When Nb4RuGe3 (I4/mcm, #140) is calculated with r²SCAN, the atomic volume is 16.1 Å³/atom. When PbSi3CGe3 (Pmm2, #25) (biaxially strained by +1.2% in the (100) plane) is calculated with HSE06, the lowest Γ-point phonon frequency excluding acoustic modes (imaginary reported as negative) is 81.86 1/cm.